DFT results

compound	space group	system	functional	remark	highest phonon wavenumber at q = 0 (without LO–TO splitting) [cm-1]
hcp Cd	P63/mmc	+0.8% [0001] uniaxial strain	PET-OMat-S (machine-learned potential)	without LO-TO splitting	97